Simulation summary

Rb2MgTe2 (Ibam, orthorhombic), calculated at 300 K / r²SCAN+rVV10 / 50% thermal conductivity accumulation frequency: 26 cm-1 / 90% thermal conductivity accumulation frequency: 84 cm-1
SrMgSb (I4/mmm, tetragonal) / BEEF-vdW / volume per atom: 30.3 A^3/atom
NiPd2Zn (I4/mmm, tetragonal) / r2SCAN meta-GGA / magnetization M: 0.27 μB per atom
RuPSe (P2_1/c, monoclinic), (010) face, film thickness 11.8 Å / r2SCAN meta-GGA / surface ionisation energy: 4.87 eV
baddeleyite-type HfO2, Ca_Hf-Ta_Hf complex / PBE0 / association energy (energy cost of separating the pair) for Ca_Hf′′ + Ta_Hf^{•} -> (Ca_Hf-Ta_Hf)′: 0.62 eV / association energy (energy cost of separating the pair) for Ca_Hf′′ + Ta_Hf^{×} -> (Ca_Hf-Ta_Hf)′′: 0.15 eV / association energy (energy cost of separating the pair) for Ca_Hf′′ + Ta_Hf′ -> (Ca_Hf-Ta_Hf)′′′: -0.31 eV
MnFe2Co3 (P4/mmm, tetragonal), under biaxial strain of +2.4% in the (110) plane / DFT (PBEsol) / lowest optical-branch frequency at the BZ center (negative for an imaginary mode): 137.4 cm-1
Ba2Ag3Al4Ge (P-4m2, tetragonal) / r2SCAN meta-GGA / occupation n_5p per Ba atom: 6.0 / E_F-referenced center of mass of the occupied Ba 5p partial DOS: -13.42 eV / occupation n_4d per Ag atom: 9.8 / E_F-referenced center of mass of the occupied Ag 4d partial DOS: -5.32 eV / occupation n_3p per Al atom: 2.5 / E_F-referenced center of mass of the occupied Al 3p partial DOS: -2.45 eV
RaAuF6 (P-1, triclinic) / HSE06 hybrid DFT / calculated energy band gap: 2.61 eV
antiperovskite Sr3SnO (Pm-3m) / r²SCAN + spin-orbit coupling (remark: The undoped crystal's own electrons and holes change the coefficient by 10 μV/K or more up to 10¹⁹ per cm³ at 300 K, up to 10¹⁹ at 600 K and up to 10²⁰ at 900 K, and the second set's often at heavier doping and lower temperature too. Those values hang on the gap, and on giving electrons and holes the same relaxation time. r2SCAN usually makes a gap too narrow. HSE06 gives these bands no gap) / intrinsic conductivity per unit relaxation time (σ/τ) at T = 300 K: 0.99 ×10¹⁸ per Ω m s / intrinsic conductivity per unit relaxation time (σ/τ) at T = 600 K: 2.7 ×10¹⁸ per Ω m s / intrinsic conductivity per unit relaxation time (σ/τ) at T = 900 K: 5.0 ×10¹⁸ per Ω m s
Ta3TiRh4Cu16 (P-43m), at 8 GPa / BEEF-vdW / calculated energy band gap: 0.00 eV
Mn2Fe5Al (P4/mmm, tetragonal), double counting: fixed, bands: pbesol, kelvin: 600 / PBEsol+DMFT at 600 K with a fixed double counting / magnetic-ion character at the poorer band edge in DMFT, set to 0 if gapless or if a wide band determines the gap: 0.00 % / DMFT average long-lived local moment per Fe atom: 1.32 Bohr magnetons
Ag2SeO4 (Fddd, orthorhombic) / GW (G0W0@r²SCAN) / calculated minimum direct band gap: 2.407 eV
Mg2GaPN4 (Pmn2_1, orthorhombic), Zn_Ga / HSE06 hybrid DFT (remark: further charges may be stable) / charge-state transition level (0/-1) referenced to the VBM: 0.59 eV / charge-state transition level (0/-1) under the CBM: 3.45 eV
MgZr4O9 (C2/m, monoclinic) / r2SCAN meta-GGA / stiffness matrix element C46: -7.9 GPa
Y2Pt3P (Fmmm, orthorhombic) / r2SCAN meta-GGA / volume per atom: 19.8 A^3/atom
ZnWN2 (R3m, rhombohedral) / HSE06 hybrid DFT / volume per atom: 10.5 A^3/atom
Rb3MoO4 (Pmn2_1, orthorhombic) / r²SCAN+U+rVV10 / conduction-band effective mass: 0.65 mₑ
Ru3Cu2Al5 (P2/m, monoclinic) / DFT-LDA (remark: doubtful: it includes the strain energy of another functional's geometry) / E_form: -0.56 eV/atom
Cd4Al6MoO16 (I-43m), Al on Cd's site / r²SCAN with HSE06 band edges (remark: further charges may be stable) / charge-state transition level (+1/0) referenced to the VBM: 4.59 eV / charge-state transition level (+1/0) under the CBM: 0.16 eV
Pm-3m ScAl3(110) on I41/amd ScVO4(101) / r²SCAN+rVV10 (remark: this method failed a lab check: work of separation) / W_sep: 1.53 J/m2
Rh3Pt2Ga3 (Immm, orthorhombic) / r2SCAN meta-GGA / average QTAIM atomic volume of Rh: 16.1 Å^3 / average QTAIM atomic volume of Pt: 16.8 Å^3 / average QTAIM atomic volume of Ga: 10.5 Å^3
Hf3Zr2Pt2 (C2/m) / r2SCAN meta-GGA (remark: metallic, and in good metals electrons carry most of the heat) / Pugh's ductility index (B/G): 3.26 / longitudinal sound velocity v_L: 3.90 km s⁻¹ / transverse sound velocity: 1.82 km s⁻¹ / Debye-averaged speed of sound: 2.05 km s⁻¹ / Debye temperature: 221 K / minimum lattice contribution to the thermal conductivity: 0.55 W/(m K)
CsAg2I3 (Pnma, orthorhombic) / r²SCAN+rVV10 / bulk modulus K: 14 GPa
PrPtF7 (P2_1/c, monoclinic) / r2SCAN meta-GGA / bulk modulus K: 45 GPa
BaCaMgAsP (Cmc2_1, orthorhombic) / HSE06 + spin-orbit coupling / ratio of a-axis electrical conductivity to relaxation time at 600 K without doping: 2.1e-05 ×10¹⁸ per Ω m s / ratio of a-axis electrical conductivity to relaxation time at 900 K without doping: 0.0027 ×10¹⁸ per Ω m s / conductivity-to-relaxation-time ratio (undoped, b direction, 600 K): 4.8e-06 ×10¹⁸ per Ω m s / conductivity-to-relaxation-time ratio (undoped, b direction, 900 K): 0.00053 ×10¹⁸ per Ω m s / intrinsic electrical conductivity in the c direction divided by the relaxation time at 600 K: 1.6e-05 ×10¹⁸ per Ω m s / intrinsic electrical conductivity in the c direction divided by the relaxation time at 900 K: 0.0020 ×10¹⁸ per Ω m s
Zr2N2Se (Immm, orthorhombic) / r2SCAN meta-GGA / hole effective mass along [010]: 0.48 mₑ / hole effective mass along the a axis: 0.66 mₑ / m*_h,∥c: 1.7 mₑ
BaSn2 (Fd-3m, cubic) / r2SCAN meta-GGA / stiffness matrix element C11: 73.7 GPa / stiffness matrix element C12: 22.6 GPa / stiffness matrix element C44: 24.4 GPa
CoPt5 (P4/mmm, tetragonal) / r2SCAN meta-GGA / unscreened Drude plasma frequency ħω_p: 6.91 eV / lowest unscreened intraband plasma energy over electric-field directions: 5.39 eV / −ε_1/ε_2 at 633 nm: 0.79 / opaque-surface solar absorptance α_sol: 24 % / daylight transmittance of a 10 nm film: 17 % / spectral width of the hyperbolic regime: 0.00 eV
CrPSe3S (C2/m) / r²SCAN+rVV10 shifted to the HSE06 gap / calculated onset–gap separation (E_onset − E_gap): 0.52 eV / photon energy hν at the 10 per micron onset of direct absorption: 2.37 eV / α at 589 nm (direct transitions only): 4.5 per μm / η_max of an ideal 0.5 μm thick solar cell (direct transitions only): 20.6 %
Sc2MgZrC (P4/mmm, tetragonal) / r2SCAN meta-GGA / EFG V_zz (C): -0.60 ×10²¹ V/m² / electric field gradient asymmetry η at the carbon nucleus: 0.00
C26H32Cl4N4O2Pt (P-1, triclinic) / r²SCAN+rVV10 shifted to the HSE06 gap / calculated onset–gap separation (E_onset − E_gap): 0.51 eV / photon energy hν at the 10 per micron onset of direct absorption: 3.86 eV / α at 589 nm (direct transitions only): 0.00 per μm / η_max of an ideal 0.5 μm thick solar cell (direct transitions only): 2.4 %
NiIrF6 (R-3) / r²SCAN+U / magnetisation μ_0M: 0.36 T